DFT results

When tetragonal Ba3Ga2O6 (I4/mmm, no. 139) is calculated with r²SCAN, the conventional cell volume (Z = 2) is 340.5 Å³ and the volume per atom is 15.48 Å³.

When MgGa12 (Im-3) is calculated with r²SCAN, the conventional cell volume (Z = 2) is 471.1 Å³ and the volume per atom is 18.12 Å³.

When In2HfO5 (Pnma) is calculated with r²SCAN, the conventional cell volume is 408.0 Å³ and the number of formula units Z is 4.

When tetragonal YbFeIn5 (P4/mmm, no. 123) is calculated with r²SCAN (remark: not the ground state), the conventional cell volume (Z = 1) is 160.7 Å³.

We ran r²SCAN on tetragonal cadmium germanium nitride (I-42d, no. 122) and found that its conventional cell volume (Z = 4) is 208.8 Å³ and its volume per atom is 13.05 Å³.

We ran r²SCAN on cubic TaCo4Au (F-43m, no. 216) and found that its conventional cell volume (24 atoms) is 306.5 Å³.

When trigonal Li2GaC3 (P-3m1, no. 164) is calculated with r²SCAN, the conventional cell volume is 138.4 Å³ and the number of atoms in the cell is 12.

When rhombohedral InGa3P3Bi (R3m, no. 160) is calculated with PET-OMAD-S (machine-learned potential), the conventional cell volume (hexagonal axes, Z = 3) is 575.6 Å³.

When tetragonal Ba3IBr2F3 (P4/nmm, no. 129) is calculated with r²SCAN, the conventional cell volume is 484.6 Å³ and the number of atoms in the cell is 18.

When TiTa2Nb5 (I4/mmm) is calculated with r²SCAN, the conventional cell volume (Z = 2) is 287.2 Å³.

We ran LDA on orthorhombic RuIrNi2Al4 (Pmm2, no. 25) and found that its conventional cell volume is 98.30 Å³ and its number of formula units Z is 1.

When monoclinic Co3CuSe4S4 (C2/m, no. 12) is calculated with rVV10, the conventional cell volume is 423.6 Å³ and the number of formula units Z is 2.

When rhombohedral Sc4C2Se (R-3m, no. 166) is calculated with r²SCAN, the conventional cell volume (hexagonal axes, Z = 3) is 359.1 Å³ and the volume per atom is 17.10 Å³.

We ran PBEsol on tetragonal TiMoRu2 (P4/mmm, no. 123) and found that its conventional cell volume is 56.97 Å³ and its number of atoms in the cell is 4.

When rhombohedral Ba2BiI (R-3m, no. 166) is calculated with r2SCAN+rVV10, the conventional cell volume (hexagonal axes, Z = 3) is 553.0 Å³.

When cubic BaSr3Zr4O12 (Im-3m, no. 229) is calculated with SevenNet-0+D3(BJ) (machine-learned potential), the conventional cell volume is 588.3 Å³ and the number of formula units Z is 2.

We ran r²SCAN on orthorhombic HfW2N2 (Immm, no. 71) and found that its conventional cell volume (10 atoms) is 119.6 Å³ and its volume per atom is 11.96 Å³.

We ran r²SCAN on CaAgAs (P-6m2) and found that its conventional cell volume (3 atoms) is 69.13 Å³ and its volume per atom is 23.04 Å³.

When AgCuHgGeTe4 (I-4) is calculated with r2SCAN+rVV10, the conventional cell volume is 477.3 Å³, the number of atoms in the cell is 16 and the volume per atom is 29.83 Å³.

We ran PET-OMat-S (machine-learned potential) on monoclinic Hf5Zr2N2 (C2/m, no. 12) and found that its conventional cell volume (Z = 2) is 328.8 Å³.

We ran r²SCAN on orthorhombic Tl2Cu2GeTe4 (Fmm2, no. 42) and found that its conventional cell volume (36 atoms) is 1016 Å³ and its volume per atom is 28.22 Å³.

When L10 PtPd is calculated with SOGGA, the conventional cell volume (2 atoms) is 29.09 Å³ and the volume per atom is 14.54 Å³.

We ran r²SCAN on cubic Laves phase HoIr2 and found that its conventional cell volume (Z = 8) is 422.9 Å³.

When orthorhombic SnGe11 (C222, no. 21) is calculated with PBEsol, the conventional cell volume (24 atoms) is 572.8 Å³.

We ran r2SCAN+SOC on tetragonal Sc8Zr2ZnHg (I4/mmm, no. 139) and found that its conventional cell volume is 552.4 Å³ and its number of atoms in the cell is 24.

We ran r2SCAN+rVV10 on trigonal Bi2NiO6 (P321, no. 150) and found that its conventional cell volume (Z = 3) is 337.8 Å³.

We ran r²SCAN on cubic Sc2RhIn (Fm-3m, no. 225) and found that its conventional cell volume (Z = 4) is 309.6 Å³.

We ran r²SCAN on AuZn2Al (I-4m2) and found that its conventional cell volume is 122.3 Å³ and its number of formula units Z is 2.

We ran HSE06 on cubic Sc4Sb3Se (Pm-3m, no. 221) and found that its conventional cell volume is 192.4 Å³ and its number of formula units Z is 1.

When cubic CrPSe (P2_13, no. 198) is calculated with r²SCAN, the conventional cell volume (12 atoms) is 214.7 Å³.

When triclinic C5H10N10O2 (P-1, no. 2) is calculated with r2SCAN+D3(BJ), the conventional cell volume is 545.3 Å³, the number of formula units Z is 2 and the volume per atom is 10.10 Å³.

When beta′-AgCd is calculated with LDA, the conventional cell volume is 35.08 Å³, the number of formula units Z is 1 and the volume per atom is 17.54 Å³.